Computed values

MnPdAs (Pnma)
functional: r2SCAN
net magnetic moment μ: 1.34 μB per atom

NaP₄N₇ (C2/c)
functional: r2SCAN
average volume per atom: 11.0 Å^3/atom

TlFr₃Cl₄ (P2/c)
functional: r2SCAN+rVV10
convex hull distance ΔE_hull: 58 meV/atom
ρ_calc: 5.15 g/cc
formation energy with SOC: -1.924 eV per atom

Pd₂Ni₂Pt₄Zn (Imm2)
functional: r2SCAN
net magnetic moment μ: 0.32 μB per atom

Rb₂SeI₂Cl₄ (I4/m)
functional: r2SCAN+rVV10 shifted to the HSE06 gap
static refractive index n(0): 2.36
ε∞: 5.57
n(589 nm): 2.91
Δn (long-wavelength limit): 0.548
birefringence at a wavelength of 589 nm: 1.350
direct absorption edge (α = 1 μm⁻¹): 2.34 eV

C₄H₄BrCsN₂O₃ (P2₁/c)
functional: r2SCAN+rVV10
elastic stiffness constant C44: 6.3 GPa
elastic stiffness constant C55: 8.1 GPa
elastic stiffness constant C66: 12.9 GPa
elastic stiffness constant C15: -6.3 GPa
elastic stiffness constant C25: -2.7 GPa
elastic stiffness constant C35: -1.0 GPa

KTlZn2P2 (P-3m1)
functional: PBEsol
Debye temperature from elastic constants: 269.2 K

NbPt (Pmma)
functional: LDA
heat of formation: -0.69 eV per atom

SrAg2Au10 (Fmmm)
functional: r2SCAN
small-sphere absorption in water over the 400–700 nm range: 29 μm²/μm³
small-sphere absorption in water over the 700–1350 nm range: 3.2 μm²/μm³

Co14NiGe (Amm2)
functional: r2SCAN with spin–orbit coupling
orbital moment per Ni atom (M ∥ c): 0.027 μB

Co₂GeP (010) (P2₁/c), without spin polarization
functional: r2SCAN
surface formation energy: 1.85 J/m2

Zn₄Pt₃PdBa₂ (P4̄m2)
functional: r2SCAN
imaginary part of the interband dielectric function at 3 eV: 11
imaginary part of the interband dielectric function at 5 eV: 4.3